First-principles data

| Formula | Symmetry | Functional | Remark | Result |
|---|---|---|---|---|
| rhombohedral Cd$_{4}$MnSeTe$_{4}$ | R3m, rhombohedral | r²SCAN | not the ground state | cell volume V (hexagonal axes) 998.2 Å³; number of formula units Z 3 |
| ZrTaC2 | P4/mmm | PBEsol | - | cell volume V (Z = 1) 46.87 Å³ |
| tetragonal V$_{4}$Pt$_{5}$Zn | P4/mmm, tetragonal | r²SCAN | - | cell volume V 142.2 Å³; number of formula units Z 1; volume per atom 14.22 Å³ |
| trigonal MgZnMnF$_{6}$ | P$\bar{3}$1c, trigonal | r2SCAN+U | - | cell volume V (Z = 2) 210.8 Å³ |
| monoclinic Bi$_{2}$Te$_{2}$S | C2/m, monoclinic | LDA | - | cell volume V (10 atoms) 299.0 Å³ |
| SnTaV2O8 | Cmmm | r2SCAN+U | - | cell volume V 264.2 Å³; number of formula units Z 2 |
| hexagonal W$_{2}$SiP | P$\bar{6}$m2, hexagonal | r²SCAN | - | cell volume V 58.72 Å³; number of atoms in the cell 4 |
| cubic InF$_{3}$ | Pm$\bar{3}$m, cubic | r²SCAN | - | cell volume V (4 atoms) 70.87 Å³; volume per atom 17.72 Å³ |
| orthorhombic Ag$_{2}$GeTe$_{3}$ | Imm2, orthorhombic | PBEsol | - | cell volume V 363.8 Å³; number of formula units Z 2; volume per atom 30.32 Å³ |
| hexagonal LaPtTl | P$\bar{6}$2m, hexagonal | r²SCAN | - | cell volume V 221.0 Å³; number of formula units Z 3; volume per atom 24.56 Å³ |
| ScRhNiIn | F-43m | r²SCAN | - | cell volume V 253.6 Å³; number of atoms in the cell 16 |
| orthorhombic KFeZr$_{2}$O$_{6}$ | Amm2, orthorhombic | SevenNet-0 (machine-learned potential) | not the ground state | cell volume V (20 atoms) 294.8 Å³ |
| tetragonal NbNiRuGa | I$\bar{4}$m2, tetragonal | r²SCAN | - | cell volume V 111.4 Å³; number of formula units Z 2 |
| rhombohedral AgCuAl$_{2}$ | R3m, rhombohedral | r²SCAN | - | cell volume V (hexagonal axes) 180.9 Å³; number of formula units Z 3; volume per atom 15.07 Å³ |
| tetragonal Zr$_{2}$Nb$_{2}$Zn | I4/mmm, tetragonal | r²SCAN | - | cell volume V 192.0 Å³; number of atoms in the cell 10; volume per atom 19.20 Å³ |
| monoclinic SiP$_{2}$O$_{7}$ | P2$_{1}$/c, monoclinic | r²SCAN | - | cell volume V 188.4 Å³; number of formula units Z 2 |
| monoclinic CuAlSSe | C2, monoclinic | r²SCAN | - | cell volume V (Z = 4) 318.2 Å³ |
| tetragonal TiMoN$_{2}$ | P4/mmm, tetragonal | PBE | - | cell volume V (4 atoms) 39.49 Å³ |
| MgHN | Ama2 | HSE06 | - | cell volume V 114.3 Å³; number of formula units Z 4 |
| TmAg2AsS4 | Cm | r2SCAN+rVV10 | - | cell volume V (Z = 2) 322.1 Å³ |
| NiAs-type VP | P6$_{3}$/mmc, hexagonal | r²SCAN | - | cell volume V 56.16 Å³; number of atoms in the cell 4 |
| tetragonal Ta$_{3}$Mn | P4/mmm, tetragonal | PET-OMAD-S (machine-learned potential) | - | cell volume V (4 atoms) 63.22 Å³ |
| hexagonal GeC | P6$_{3}$/mmc, hexagonal | LDA | - | cell volume V 68.91 Å³; number of atoms in the cell 4 |
| defect chalcopyrite HgGa$_{2}$Se$_{4}$ | - | SCAN | - | cell volume V (14 atoms) 362.0 Å³; volume per atom 25.86 Å³ |
| rhombohedral YPdAu$_{4}$ | R3m, rhombohedral | HISS | - | cell volume V (hexagonal axes) 341.5 Å³; number of atoms in the cell 18 |
| tetragonal LiAlO$_{2}$ | I4$_{1}$/amd, tetragonal | HSE06 | - | cell volume V 124.0 Å³; number of atoms in the cell 16 |
| monoclinic SnHfSi$_{2}$O$_{8}$ | P2/m, monoclinic | N12 | - | cell volume V (Z = 1) 117.5 Å³ |
| monoclinic Cs$_{2}$CuPuBr$_{6}$ | C2/m, monoclinic | r2SCAN+rVV10 | - | cell volume V (20 atoms) 683.2 Å³ |
| rhombohedral Sn$_{3}$ZnO$_{4}$ | R3m, rhombohedral | rev-vdW-DF2 | - | cell volume V (hexagonal axes) 407.8 Å³; number of formula units Z 3; volume per atom 16.99 Å³ |
| trigonal WBi$_{3}$ | P$\bar{3}$m1, trigonal | r2SCAN+rVV10 | - | cell volume V (80 atoms) 2425 Å³ |
| TaCo2Cu | I4/mmm | r²SCAN | - | cell volume V (8 atoms) 100.4 Å³ |
| hexagonal NbVCN | P$\bar{6}$m2, hexagonal | PET-OMat-S (machine-learned potential) | - | cell volume V (8 atoms) 83.01 Å³; volume per atom 10.38 Å³ |